Simulation summary

[r2SCAN] intermetallic ZrCoCu (#63): magnetic moment = 0.00 μB per atom
[r2SCAN] intermetallic DyZn (#221): shortest Dy–Zn bond length = 3.07 Å
[r²SCAN+rVV10] indium monotelluride-II (remark: without LO-TO splitting): highest Γ-point phonon frequency = 87 cm-1
[r²SCAN with spin–orbit coupling] intermetallic Sc2CoCu2 (#139): Co orbital moment for magnetization along the c axis = 0.040 μB, Sc orbital moment for magnetization along the a axis = -0.003 μB, Co orbital moment for magnetization along the a axis = 0.041 μB